DFT results

At the r²SCAN level, Sr2YCu2AlO7 (Ima2, orthorhombic) (T = 600 K) shows a cutoff frequency for 50% of the phonon heat transport in 100 nm grains of 91 cm⁻¹ and a cutoff frequency for 90% of the phonon heat transport in 100 nm grains of 534 cm⁻¹.

According to r²SCAN, CuGeAsS (R3m, rhombohedral) (T = 300 K) has a cutoff frequency for 50% of the phonon heat transport in 100 nm grains of 71 cm⁻¹ and a cutoff frequency for 90% of the phonon heat transport in 100 nm grains of 117 cm⁻¹.

According to r2SCAN+U, ZnGaCrO4 (Imma, orthorhombic) (T = 300 K) has a cutoff frequency for 50% of the phonon heat transport in 100 nm grains of 102 cm⁻¹ and a cutoff frequency for 90% of the phonon heat transport in 100 nm grains of 256 cm⁻¹.

At the r2SCAN+U level, CuCoPdO4 (Imma, orthorhombic) (T = 300 K) shows a cutoff frequency for 50% of the phonon heat transport in 100 nm grains of 97 cm⁻¹ and a cutoff frequency for 90% of the phonon heat transport in 100 nm grains of 299 cm⁻¹.

At the r²SCAN level, Ba3Rh2MoO9 (P63/mmc, hexagonal) (T = 300 K) shows a cutoff frequency for 50% of the phonon heat transport in 100 nm grains of 85 cm⁻¹ and a cutoff frequency for 90% of the phonon heat transport in 100 nm grains of 238 cm⁻¹.

At the r²SCAN level, CaMg2Ga2N4 (Cm) (at 300 K) shows a cutoff frequency for 50% of the phonon heat transport in 100 nm grains of 107 cm⁻¹ and a cutoff frequency for 90% of the phonon heat transport in 100 nm grains of 291 cm⁻¹.

At the r²SCAN level, Li3SrMnN3 (R-3) (at 600 K) shows a cutoff frequency for 50% of the phonon heat transport in 100 nm grains of 74 cm⁻¹ and a cutoff frequency for 90% of the phonon heat transport in 100 nm grains of 223 cm⁻¹.

At the r²SCAN level, AcHS (P63/mmc, hexagonal) (T = 300 K) shows a cutoff frequency for 50% of the phonon heat transport in 100 nm grains of 79 cm⁻¹ and a cutoff frequency for 90% of the phonon heat transport in 100 nm grains of 145 cm⁻¹.

At the r²SCAN level, HfZrO4 (P21/c, monoclinic) (T = 600 K) shows a cutoff frequency for 50% of the phonon heat transport in 100 nm grains of 104 cm⁻¹ and a cutoff frequency for 90% of the phonon heat transport in 100 nm grains of 297 cm⁻¹.

At the r²SCAN level, BaZrGe2O7 (C2) (at 300 K) shows a cutoff frequency for 50% of the phonon heat transport in 100 nm grains of 81 cm⁻¹ and a cutoff frequency for 90% of the phonon heat transport in 100 nm grains of 270 cm⁻¹.

According to r²SCAN, MgZnS2 (P3m1, trigonal) (T = 600 K) has a cutoff frequency for 50% of the phonon heat transport in 100 nm grains of 80 cm⁻¹ and a cutoff frequency for 90% of the phonon heat transport in 100 nm grains of 151 cm⁻¹.

According to r²SCAN, 6H-perovskite Ba3MgRu2O9 (T = 600 K) has a cutoff frequency for 50% of the phonon heat transport in 100 nm grains of 65 cm⁻¹ and a cutoff frequency for 90% of the phonon heat transport in 100 nm grains of 268 cm⁻¹.

At the r2SCAN+U level, TiTaO4 (I41md, tetragonal) (T = 300 K) shows a cutoff frequency for 50% of the phonon heat transport in 100 nm grains of 97 cm⁻¹ and a cutoff frequency for 90% of the phonon heat transport in 100 nm grains of 277 cm⁻¹.

At the r2SCAN+rVV10 level, hexagonal LaCl3 (T = 600 K) shows a cutoff frequency for 50% of the phonon heat transport in 100 nm grains of 54 cm⁻¹ and a cutoff frequency for 90% of the phonon heat transport in 100 nm grains of 162 cm⁻¹.

According to r²SCAN, ZnBe2S3 (Fdd2, orthorhombic) (T = 600 K) has a cutoff frequency for 50% of the phonon heat transport in 100 nm grains of 75 cm⁻¹ and a cutoff frequency for 90% of the phonon heat transport in 100 nm grains of 224 cm⁻¹.

At the r²SCAN level, AgMg(CO3)2 (P-1, triclinic) (T = 600 K) shows a cutoff frequency for 50% of the phonon heat transport in 100 nm grains of 88 cm⁻¹ and a cutoff frequency for 90% of the phonon heat transport in 100 nm grains of 246 cm⁻¹.

According to r²SCAN, mückeite (BiCuNiS3) (T = 600 K) has a cutoff frequency for 50% of the phonon heat transport in 100 nm grains of 31 cm⁻¹ and a cutoff frequency for 90% of the phonon heat transport in 100 nm grains of 101 cm⁻¹.

At the r²SCAN level, GdBi2AuO6 (P2/m, monoclinic) (T = 600 K) shows a cutoff frequency for 50% of the phonon heat transport in 100 nm grains of 53 cm⁻¹ and a cutoff frequency for 90% of the phonon heat transport in 100 nm grains of 290 cm⁻¹.

According to r²SCAN, ZnGaAlSe4 (I-4) (at 300 K) has a cutoff frequency for 50% of the phonon heat transport in 100 nm grains of 53 cm⁻¹ and a cutoff frequency for 90% of the phonon heat transport in 100 nm grains of 95 cm⁻¹.

According to r2SCAN+U, Rb2KNi2F7 (I4/mmm) (at 300 K) has a cutoff frequency for 50% of the phonon heat transport in 100 nm grains of 66 cm⁻¹ and a cutoff frequency for 90% of the phonon heat transport in 100 nm grains of 257 cm⁻¹.

According to r2SCAN+U, Cu2NiO3 (Pmmn) (at 300 K) has a cutoff frequency for 50% of the phonon heat transport in 100 nm grains of 113 cm⁻¹ and a cutoff frequency for 90% of the phonon heat transport in 100 nm grains of 262 cm⁻¹.

According to r²SCAN, MgZn2S3 (Imm2, orthorhombic) (T = 600 K) has a cutoff frequency for 50% of the phonon heat transport in 100 nm grains of 62 cm⁻¹ and a cutoff frequency for 90% of the phonon heat transport in 100 nm grains of 137 cm⁻¹.

At the r2SCAN+rVV10 level, AgMg2GaTe4 (I-42m, tetragonal) (T = 300 K) shows a cutoff frequency for 50% of the phonon heat transport in 100 nm grains of 34 cm⁻¹ and a cutoff frequency for 90% of the phonon heat transport in 100 nm grains of 86 cm⁻¹.

According to r2SCAN+U, CoSbAsO6 (P-31c, trigonal) (T = 600 K) has a cutoff frequency for 50% of the phonon heat transport in 100 nm grains of 99 cm⁻¹ and a cutoff frequency for 90% of the phonon heat transport in 100 nm grains of 320 cm⁻¹.

At the r²SCAN level, MgIrTaO6 (P42nm, tetragonal) (T = 300 K) shows a cutoff frequency for 50% of the phonon heat transport in 100 nm grains of 84 cm⁻¹ and a cutoff frequency for 90% of the phonon heat transport in 100 nm grains of 214 cm⁻¹.

At the r²SCAN level, YNiSb (F-43m) (at 300 K) shows a cutoff frequency for 50% of the phonon heat transport in 100 nm grains of 105 cm⁻¹ and a cutoff frequency for 90% of the phonon heat transport in 100 nm grains of 147 cm⁻¹.

At the r²SCAN level, Na2Zn2Si2O7 (Ama2) (at 300 K) shows a cutoff frequency for 50% of the phonon heat transport in 100 nm grains of 62 cm⁻¹ and a cutoff frequency for 90% of the phonon heat transport in 100 nm grains of 147 cm⁻¹.

At the r²SCAN level, Gd2VO4(AsO4) (I-4m2) (at 300 K) shows a cutoff frequency for 50% of the phonon heat transport in 100 nm grains of 72 cm⁻¹ and a cutoff frequency for 90% of the phonon heat transport in 100 nm grains of 166 cm⁻¹.

According to r²SCAN, Lu2Mo3O12 (C2/c, monoclinic) (T = 600 K) has a cutoff frequency for 50% of the phonon heat transport in 100 nm grains of 57 cm⁻¹ and a cutoff frequency for 90% of the phonon heat transport in 100 nm grains of 695 cm⁻¹.

At the r²SCAN level, Zr2Ni2AlSb (I-42d, tetragonal) (T = 600 K) shows a cutoff frequency for 50% of the phonon heat transport in 100 nm grains of 88 cm⁻¹ and a cutoff frequency for 90% of the phonon heat transport in 100 nm grains of 168 cm⁻¹.

At the r²SCAN level, Pr2O3 (Ia-3) (at 600 K) shows a cutoff frequency for 50% of the phonon heat transport in 100 nm grains of 54 cm⁻¹ and a cutoff frequency for 90% of the phonon heat transport in 100 nm grains of 131 cm⁻¹.

According to r²SCAN, Cu2Cr3SnS8 (R-3m) (at 600 K) has a cutoff frequency for 50% of the phonon heat transport in 100 nm grains of 61 cm⁻¹ and a cutoff frequency for 90% of the phonon heat transport in 100 nm grains of 151 cm⁻¹.